Computed values

LDA+U gives trigonal Eu2H3Cl (P-3m1) a magnetic moment per formula unit of 14.00 μB.
r²SCAN gives monoclinic Cu2ZrS3 (C2/c) a magnetic moment per formula unit of 0.00 μB.
r²SCAN predicts that Mg5FeGe3 (C2/m) has a magnetic moment per formula unit of 0.00 μB.
vdW-DF-cx gives Sb2SiSe4 (R3m) a magnetic moment per formula unit of 0.00 μB.
r²SCAN predicts that MnAuTe4 (P2/m) has a magnetic moment per formula unit of 4.01 μB.
r²SCAN gives InGaSe3 (Cc) a magnetic moment per formula unit of 0.00 μB.
r²SCAN+rVV10 gives BaSe3 (Aea2) a magnetic moment per formula unit of 0.00 μB.
r²SCAN gives Ba3GeO5 (P4/ncc) a magnetic moment per formula unit of 0.00 μB.
r²SCAN predicts that tetragonal LiCuO2 (P42/mmc) has a magnetic moment per formula unit of 0.00 μB.
r²SCAN gives Na4Mg(C2)(CN2)2 (I4mm) a magnetic moment per formula unit of 0.00 μB.
GGA-PBE predicts that Fe2Co2PtNi (Amm2) (remark: another spin order may be lower) has a magnetic moment per formula unit of 9.79 μB.
r²SCAN predicts that rhombohedral LiRhTe2 (R-3m) has a magnetic moment per formula unit of 0.00 μB.
GGA-PBEsol gives C11b NbSi2 (I4/mmm) a magnetic moment per formula unit of 0.00 μB.
r²SCAN gives cubic YPd3S4 (Pm-3n) a magnetic moment per formula unit of 0.00 μB.
r²SCAN+D4 predicts that tetragonal Li5H3(OH)2 (I4/mmm) has a magnetic moment per formula unit of 0.00 μB.
r²SCAN gives Cu5ZnSe4 (P-4) a magnetic moment per formula unit of 0.00 μB.